Computed values

crystal & space group & system & functional & Abbe no. \\
\hline
CsAsO2 & Cc & gap: HSE06, wavelength: 589, thickness: 500 & an independent-particle absorption spectrum (r2SCAN+rVV10, shifted to HSE06's gap) & 27.4 \\
monoclinic NbO$_{4}$Y & P2/c, no. 13 & gap: HSE06, wavelength: 589, thickness: 500 & an independent-particle absorption spectrum (r2SCAN, shifted to HSE06's gap) & 36.0 \\